First-principles data

- MgZrMn$_2$Ge$_2$ (P4mm): DFT (r2SCAN) log moment slope with log volume 0.85, hydrostatic bulk modulus 91.6 GPa
- delafossite CuScO$_2$ (R-3m), temperature: 300, mass of: Sc, mass: 114.8: Boltzmann equation in r2SCAN, with Sc's mass set to 114.8 share of the lattice thermal conductivity that is tunnelling between modes at 300 K by the Boltzmann equation in r2SCAN, with one element's mass changed 0.52 %, share of the heat-carrying phonons' scattering that is by four-phonon collisions at 300 K by the Boltzmann equation in r2SCAN, with one element's mass changed 21.2 %, free path beyond which half of the heat is carried at 300 K by the Boltzmann equation in r2SCAN, with one element's mass changed 186.6 nm, lattice thermal conductivity along a at 300 K by the Boltzmann equation in r2SCAN, with one element's mass changed 17.97 W/(m K), lattice thermal conductivity along b at 300 K by the Boltzmann equation in r2SCAN, with one element's mass changed 17.97 W/(m K), lattice thermal conductivity along c at 300 K by the Boltzmann equation in r2SCAN, with one element's mass changed 26.29 W/(m K)